Computed values

Within r2SCAN+rVV10 with HSE06 band edges, the As$_\text{Se}$ defect in Ga$_7$Se$_{10}$ (space group No. 155) (18f site at (0.03, 0.47, 0.39), most favorable growth conditions for the defect) is found to have a defect formation enthalpy with the Fermi energy at midgap of 0.45 eV. The V$_\text{S}$ defect in SnCdAg$_2$SeS$_3$ (space group No. 8) (Wyckoff position 4b at (0.37, 0.26, 0.24), most favourable chemical potential limit for the defect) was studied in r2SCAN+rVV10 with HSE06 band edges (remark: further charges may be stable), where its defect formation enthalpy with the Fermi energy at midgap equals 1.62 eV. The V$_\text{Hg}$ defect in ZnHgSe$_2$ (space group No. 33) (growth conditions most conducive to defect formation) was studied in r2SCAN+rVV10 with HSE06 band edges (remark: further charges may be stable), where its defect formation enthalpy with the Fermi energy at midgap equals 1.38 eV. Within r2SCAN+rVV10 with HSE06 band edges, the Se$_\text{i}$ defect in CdI2-type ZrSe$_2$ (growth conditions most conducive to defect formation) (remark: further charges may be stable) is found to have a defect formation enthalpy with the Fermi energy at midgap of 1.59 eV. Within r2SCAN with HSE06 band edges, Zn vacancy in Cu2ZnSiSe2S2 (space group C2) (in the growth that favours it most) (remark: further charges may be stable) is found to have a defect formation enthalpy with the Fermi energy at midgap of 0.48 eV. The S$_\text{Ge}$ defect in AlTlGeS$_3$ (space group No. 11) (growth conditions most conducive to defect formation) was studied in r2SCAN with HSE06 band edges, where its defect formation enthalpy with the Fermi energy at midgap equals 0.82 eV. Within r2SCAN with HSE06 band edges, the V$_\text{Be}$ defect in Be$_2$PN$_3$ (space group No. 36) (growth conditions most conducive to defect formation) is found to have a defect formation enthalpy with the Fermi energy at midgap of 2.90 eV. Sr on Ag's site in chalcopyrite AgAlSe2 (space group I-42d) (in the growth that favours it most) was studied in r2SCAN with HSE06 band edges (remark: further charges may be stable), where its defect formation enthalpy with the Fermi energy at midgap equals 1.40 eV. O on Br's site in TbBi2O4Br (space group P4/mmm) (in the growth that favours it most) was studied in r2SCAN with HSE06 band edges (remark: further charges may be stable), where its defect formation enthalpy with the Fermi energy at midgap equals 1.46 eV. Sc vacancy in Sc2GeTe4 (space group C2/m) (in the growth that favours it most) was studied in r2SCAN+rVV10 with HSE06 band edges (remark: further charges may be stable), where its defect formation enthalpy with the Fermi energy at midgap equals 0.11 eV. Within r2SCAN with HSE06 band edges, the V$_\text{P}$ defect in chalcopyrite AlGaP$_2$ (growth conditions most conducive to defect formation) (remark: further charges may be stable) is found to have a defect formation enthalpy with the Fermi energy at midgap of 2.95 eV. Ag vacancy in AgCuZnSnTe4 (space group I-4) (in the growth that favours it most) was studied in r2SCAN+rVV10 with HSE06 band edges, where its defect formation enthalpy with the Fermi energy at midgap equals 0.30 eV. F on Te's site in Cd4TeSe3 (space group P-43m) (in the growth that favours it most) was studied in r2SCAN+rVV10 with HSE06 band edges (remark: further charges may be stable), where its defect formation enthalpy with the Fermi energy at midgap equals 0.77 eV. Within r2SCAN with HSE06 band edges, the V$_\text{Ga}$ defect in Ga$_2$Si$_2$O$_7$ (space group No. 14) (growth conditions most conducive to defect formation) is found to have a defect formation enthalpy with the Fermi energy at midgap of 4.37 eV. Within r2SCAN with HSE06 band edges, the V$_\text{O}$ defect in Ga$_2$Ba$_4$O$_7$ (space group No. 14) (4e site, x = 0.01, y = 0.66, z = 0.18, in the growth limit that most favours the defect) (remark: further charges may be stable) is found to have a defect formation enthalpy with the Fermi energy at midgap of -0.25 eV. The Nd$_\text{Cd}$ defect in Zn$_4$CdSe$_5$ (space group No. 160) (growth conditions most conducive to defect formation) was studied in r2SCAN with HSE06 band edges, where its defect formation enthalpy with the Fermi energy at midgap equals 1.01 eV. Within r2SCAN+rVV10 with HSE06 band edges, the H$_\text{i}$ defect in Ta$_6$O$_{19}$Te$_2$ (space group No. 176) (growth conditions most conducive to defect formation) (remark: further charges may be stable) is found to have a defect formation enthalpy with the Fermi energy at midgap of 0.22 eV. Within r2SCAN with HSE06 band edges, the Mg$_\text{Li}$ defect in AlLi$_3$N$_2$ (space group No. 206) (growth conditions most conducive to defect formation) (remark: further charges may be stable) is found to have a defect formation enthalpy with the Fermi energy at midgap of 0.20 eV. Within r2SCAN with HSE06 band edges, the In$_\text{Mo}$ defect in Mo$_2$InBi$_3$O$_{12}$ (space group No. 15) (growth conditions most conducive to defect formation) is found to have a defect formation enthalpy with the Fermi energy at midgap of 2.00 eV. Within r2SCAN with HSE06 band edges, the H$_\text{i}$ defect in Zn$_2$MoO$_7$Te (space group No. 4) (growth conditions most conducive to defect formation) is found to have a defect formation enthalpy with the Fermi energy at midgap of 0.15 eV. Within r2SCAN with HSE06 band edges, the Cr$_\text{Zn}$ defect in GaZnCuSe$_3$ (space group No. 8) (growth conditions most conducive to defect formation) is found to have a defect formation enthalpy with the Fermi energy at midgap of 1.02 eV. Within r2SCAN with HSE06 band edges, the N$_\text{O}$ defect in NbLi$_3$O$_4$ (space group No. 217) (8c site (0.11, 0.11, 0.11), most favorable growth conditions for this defect) (remark: further charges may be stable) is found to have a defect formation enthalpy with the Fermi energy at midgap of 1.66 eV. Within r2SCAN with HSE06 band edges, the Zn$_\text{i}$ defect in B-Ta$_2$O$_5$ (growth conditions most conducive to defect formation) (remark: further charges may be stable) is found to have a defect formation enthalpy with the Fermi energy at midgap of -1.60 eV. The Hf$_\text{i}$ defect in HfO$_2$ (space group No. 29) (growth conditions most conducive to defect formation) was studied in r2SCAN with HSE06 band edges (remark: further charges may be stable), where its defect formation enthalpy with the Fermi energy at midgap equals 2.54 eV. Within r2SCAN with HSE06 band edges, the Se$_\text{Ga}$ defect in chalcopyrite GaAgSe$_2$ (growth conditions most conducive to defect formation) is found to have a defect formation enthalpy with the Fermi energy at midgap of 1.62 eV. Within r2SCAN with HSE06 band edges, Al on Si's site in Ru2Si3 (space group Pbcn) (site 8d at 0.18 0.06 0.59, in the growth that favours it most) is found to have a defect formation enthalpy with the Fermi energy at midgap of 0.28 eV. Within r2SCAN+rVV10 with HSE06 band edges, the Li$_\text{Zn}$ defect in Zn$_2$TeSe (space group No. 115) (growth conditions most conducive to defect formation) is found to have a defect formation enthalpy with the Fermi energy at midgap of 0.07 eV. The Ga$_\text{Sn}$ defect in SnGa$_5$La$_3$O$_{14}$ (space group No. 150) (growth conditions most conducive to defect formation) was studied in r2SCAN with HSE06 band edges (remark: By its imaginary polar vibration the perfect crystal would distort at 0 K, and these numbers are for the undistorted form), where its defect formation enthalpy with the Fermi energy at midgap equals 0.24 eV. Within r2SCAN with HSE06 band edges, the V$_\text{Se}$ defect in Li$_8$N$_2$Se (space group No. 109) (growth conditions most conducive to defect formation) (remark: further charges may be stable) is found to have a defect formation enthalpy with the Fermi energy at midgap of 0.47 eV. Within r2SCAN+rVV10 with HSE06 band edges, the V$_\text{Cd}$ defect in Cd$_4$Te$_3$Se (space group No. 215) (growth conditions most conducive to defect formation) is found to have a defect formation enthalpy with the Fermi energy at midgap of 1.44 eV. The Zr$_\text{Y}$ defect in CuYS$_2$ (space group No. 62) (growth conditions most conducive to defect formation) was studied in r2SCAN with HSE06 band edges, where its defect formation enthalpy with the Fermi energy at midgap equals 0.54 eV. The Ga$_\text{Zn}$ defect in defect chalcopyrite Ga$_2$ZnTe$_4$ (growth conditions most conducive to defect formation) was studied in r2SCAN+rVV10 with HSE06 band edges, where its defect formation enthalpy with the Fermi energy at midgap equals 0.23 eV.